Task: estimate the r²SCAN result for Ba5Hf4O13 in I4/mmm.
Answer: unit cell volume (44 atoms) 665.7 Å³ and volume per atom 15.13 Å³